Compound	Symmetry	Method	Remark	Result
PdNi2O4	#65	GAM	not the ground state	unit cell volume 160.6 Å³; number of formula units Z 2
PdCoLa2	#38	r2SCAN	-	unit cell volume 194.7 Å³; number of atoms in the cell 8
Mo5Si	#65	HSE06	-	unit-cell volume (12 atoms) 177.8 Å³
InNi2Ti2Sb	#160	r2SCAN	-	conventional cell volume (hexagonal axes, 18 atoms) 308.9 Å³; volume per atom 17.16 Å³